Calculations on a (31$\bar{1}$) slab of NbErSr$_2$O$_6$ (space group C2/m) with DFT (r2SCAN) (remark: perhaps lowered by a distortion) yield a surface formation energy of 1.18 J/m².